First-principles data

Calculations on BaCoInO₄ (P1̄, No. 2) with r2SCAN+U yield a density of 6.61 g/cm³ and an energy above competing phases of 94 meV/atom.